DFT results

formula  symmetry  case  theory  remark  result  experiment
Y6BSe5  C2/m  -  r2SCAN  -  worst-axis resistivity scaling figure of merit ρ_0 × λ 22.0 ×10⁻¹⁶ Ω m²  -
W2Ir3Co3  P-6m2, #187  -  PBEsol  -  volume 13 Å³/atom  -
TmAu2  I4/mmm  -  r2SCAN+D3  -  lattice constant a 3.644 Å; c-axis length 8.875 Å  a = 3.648, c = 8.9 Å (MoSi2 type)
ScAgSSe  Cm, #8  biaxially strained by -2% in the (010) plane  WC  -  computed smallest direct gap 1.312 eV  -
NbPd2Ge3  Pmc21, #26  -  r2SCAN  -  nearest-neighbour bond length d(Pd–Ge) 2.50 Å; nearest-neighbour bond length d(Nb–Ge) 2.62 Å  -
zircon-type ErVO4  -  -  HSE06  4f moments left out  magnetization M 0.0 μB per atom  -
LiH  Fm-3m  Mg on Li's site  r2SCAN with HSE06 band edges  further charges may be stable  charge-state transition level (+/0) referenced to the VBM 3.95 eV; charge-state transition level (+/0) under the CBM 0.02 eV  -
RbKAuBr4  Pmmm  -  LDA  -  computed band gap E_g 0.0 eV  -
HfV6P4  P-6m2  on the lattice of HfCr6P4  r2SCAN  -  average DOS within approximately ±0.4 eV of the Fermi level 0.729 states/eV per atom; polycrystalline shear modulus in the Voigt-Reuss-Hill approximation 100.5 GPa; modulus of elasticity (Hill average) 270.6 GPa; C11 429.5 GPa; C12 267.5 GPa; C13 217.1 GPa  -
La3Y13O24  P1, #1  -  r2SCAN  -  highest polar longitudinal optical phonon frequency 605 1/cm  -
FeIr2Rh(100) slab  I-4m2, #119  slab thickness = 3.8 Å  PBEsol+DMFT  -  largest long-lived d-shell local moment in the paramagnetic state 2.850 μ_B; max. instantaneous d moment 2.991 μ_B  -
Ag2HgGeS4  Pc  La on Hg's site  DD-RSH-CAM  -  charge-state transition level (+/0) referenced to the VBM 1.93 eV; charge-state transition level (+/0) under the CBM 0.01 eV  -